Calculated properties

According to r²SCAN shifted to the HSE06 gap, La(SO$_{4}$)(OH) (P2$_{1}$/c) has a refractive index at long wavelengths of 1.69, an electronic permittivity of 2.86, a refractive index at 589 nm of 1.70, a birefringence at long wavelengths of 0.015, a birefringence at 589 nm of 0.016 and a Abbe number of 76. According to r²SCAN shifted to the HSE06 gap, LiCuHfSeS$_{2}$ (Cmcm) has a refractive index at long wavelengths of 2.86, an electronic permittivity of 8.19, a refractive index at 589 nm of 3.18, a birefringence at long wavelengths of 0.397, a birefringence at 589 nm of 0.639 and an onset of direct absorption at 1 per μm of 1.14 eV. At the r²SCAN shifted to the HSE06 gap + SOC level, BiNF3 (C2/c) shows a refractive index at long wavelengths of 1.66, an electronic permittivity of 2.75, a refractive index at 589 nm of 1.68, a birefringence at long wavelengths of 0.103, a birefringence at 589 nm of 0.109 and a Abbe number of 37. At the r²SCAN shifted to the HSE06 gap level, silicon(IV) oxide (Cmc2$_{1}$) shows a refractive index at long wavelengths of 1.40, an electronic permittivity of 1.97, a refractive index at 589 nm of 1.41, a birefringence at long wavelengths of 0.002, a birefringence at 589 nm of 0.002 and a Abbe number of 88. As measured, SiO2 (phase not stated) has an electronic permittivity of 2.3 (square of refractive index). As measured, SiO2 (quartz) has a refractive index of 1.544 (at 589 nm, single tabulated index). As measured, SiO2 (quartz, P3121) has a size of the birefringence of 0.009 (approximate value). At the r²SCAN+rVV10 shifted to the HSE06 gap level, KGdCl$_{4}$ (P$\bar{1}$) shows a refractive index at long wavelengths of 1.70, an electronic permittivity of 2.90, a refractive index at 589 nm of 1.72, a birefringence at long wavelengths of 0.032, a birefringence at 589 nm of 0.034 and a Abbe number of 50. According to r²SCAN+rVV10 shifted to the HSE06 gap, LiBaDyTe$_{3}$ (Cmcm) has a refractive index at long wavelengths of 2.64, an electronic permittivity of 6.99, a refractive index at 589 nm of 3.01, a birefringence at long wavelengths of 0.090, a birefringence at 589 nm of 0.308 and an onset of direct absorption at 1 per μm of 2.16 eV. According to r²SCAN+U+rVV10 shifted to the HSE06 gap, RbMnSeCl$_{6}$ (P1) has a refractive index at long wavelengths of 2.03, an electronic permittivity of 4.10, a refractive index at 589 nm of 1.92, a birefringence at long wavelengths of 0.354, a birefringence at 589 nm of 0.656 and an onset of direct absorption at 1 per μm of 1.38 eV. According to r²SCAN+rVV10 shifted to the HSE06 gap, Ca8As5Cl (I-4) has a refractive index at long wavelengths of 2.78, an electronic permittivity of 7.73, a refractive index at 589 nm of 3.31, a birefringence at long wavelengths of 0.037, a birefringence at 589 nm of 0.102 and an onset of direct absorption at 1 per μm of 2.30 eV. At the r²SCAN+rVV10 shifted to the HSE06 gap level, Ra$_{2}$NH (P$\bar{3}$m1) shows a refractive index at long wavelengths of 2.63, an electronic permittivity of 6.91, a refractive index at 589 nm of 3.03, a birefringence at long wavelengths of 0.005, a birefringence at 589 nm of 0.030 and an onset of direct absorption at 1 per μm of 2.51 eV. At the r²SCAN+U shifted to the HSE06 gap level, VOF2 (P1) shows a refractive index at long wavelengths of 1.83, an electronic permittivity of 3.35, a refractive index at 589 nm of 1.88, a birefringence at long wavelengths of 0.433, a birefringence at 589 nm of 0.483 and a Abbe number of 20. At the r²SCAN+rVV10 shifted to the HSE06 gap level, C$_{6}$H$_{28}$As$_{4}$N$_{2}$O$_{20}$Zn$_{4}$ (P$\bar{1}$) shows a refractive index at long wavelengths of 1.65, an electronic permittivity of 2.73, a refractive index at 589 nm of 1.67, a birefringence at long wavelengths of 0.037, a birefringence at 589 nm of 0.038 and a Abbe number of 59. According to r²SCAN shifted to the HSE06 gap, Na$_{3}$Np$_{2}$PuS$_{6}$ (C2/m) has a refractive index at long wavelengths of 2.55, an electronic permittivity of 6.50, a refractive index at 589 nm of 2.12, a birefringence at long wavelengths of 0.559, a birefringence at 589 nm of 1.461 and an onset of direct absorption at 1 per μm of 1.71 eV.